Calculated properties

Calculations on tetragonal BeSiS3 (P42/mcm) with r2SCAN meta-GGA yield a ρ of 2.38 g/cm^3, a signed distance to the hull of all other phases (positive above) of 47 meV atom⁻¹ and a cohesive energy per atom of 4.36 eV/atom. With r2SCAN+U, we obtain for tetragonal NiTiMoO6 (P42nm) a ρ of 5.19 g/cm^3. Calculations on amorphous Hf58Sr29Al7Zr6 oxide with r2SCAN+rVV10 (remark: a learned potential made the glass) yield a mass density of 7.20 g/cm^3. Calculations on rhombohedral AgBiP2Se6 (R-3) with r2SCAN+rVV10 yield a ρ of 5.52 g/cm^3, a signed distance to the hull of all other phases (positive above) of -17 meV atom⁻¹ and a cohesive energy per atom of 3.14 eV/atom. Calculations on hexagonal Sc3CoGa3Ge2 (P-62m) with r2SCAN meta-GGA yield a ρ of 6.073 g/cm^3, an average nearest-neighbour interatomic distance of 2.571 Å, a unit-cell parameter a of 6.630 Å, a length of lattice vector c of 3.937 Å and a ⟨d⟩ from the Co site to its 9 NNs of 2.550 Å. With r2SCAN+U, we obtain for trigonal AgHf2VO7 (P-3) (spin-paired calculation) a ρ of 6.71 g/cm^3. Calculations on hexagonal Sc3Zr3MnTe2 (P-62m) with r2SCAN meta-GGA yield a ρ of 5.95 g/cm^3. Calculations on monoclinic ordered Ta0.375Nb0.625Co (Cm) with r2SCAN meta-GGA yield a ρ of 10.86 g/cm^3, an average nearest-neighbour interatomic distance of 2.526 Å, a unit-cell parameter a of 9.972 Å, a lattice constant b of 7.856 Å, a length of lattice vector c of 6.577 Å and a cell angle beta (conventional cell) of 118.6 degrees. Calculations on cubic K3SeF (Pm-3m) with r2SCAN meta-GGA yield a ρ of 2.702 g/cm^3, an average nearest-neighbour interatomic distance of 2.759 Å, a unit-cell parameter a of 5.096 Å and a ⟨d⟩ from the Se site to its 12 NNs of 3.603 Å. With r2SCAN+rVV10, we obtain for monoclinic C15H17NO3 (P21) a ρ of 1.34 g/cm^3. With r2SCAN+rVV10, we obtain for a-Te-Se-Sb (15 at.% Se and 10 at.% Sb, balance Te) (remark: a learned potential made the glass) a mass density of 5.68 g/cm^3. With r2SCAN meta-GGA, we obtain for amorphous Fe81Si7B6Ta6 (remark: a learned potential made the glass) a mass density of 8.173 g/cm^3, a mean number of nearest neighbours of 12.4, a bond length (mean) of 2.577 Å and a formation energy per atom (E_form) of 0.045 eV/atom. Calculations on orthorhombic NiRhGe2 (Pmc21) with r2SCAN meta-GGA yield a ρ of 8.96 g/cm^3, a signed distance to the hull of all other phases (positive above) of 0 meV atom⁻¹, a cohesive energy per atom of 4.88 eV/atom and a DOS(E_F) of 0.36 per eV per atom. With r2SCAN+rVV10, we obtain for orthorhombic TiIrAs (Pnma) a ρ of 11.62 g/cm^3, a signed distance to the hull of all other phases (positive above) of 152 meV atom⁻¹, a cohesive energy per atom of 5.99 eV/atom and a DOS(E_F) of 0.20 per eV per atom. Calculations on LaCu2Ga2 (I4/mmm) with r2SCAN meta-GGA yield a ρ of 7.32 g/cm^3, a modulus of hydrostatic compression of 91.5 GPa, a longitudinal wave speed c_L of 4.31 km/s, a shear wave velocity of 2.13 km/s, a v_m of 2.39 km/s and a θ_D of 269 K. Calculations on rhombohedral BaCaNI (R-3m) with r2SCAN+rVV10 yield a ρ of 4.99 g/cm^3, a signed distance to the hull of all other phases (positive above) of 82 meV atom⁻¹ and a cohesive energy per atom of 4.00 eV/atom.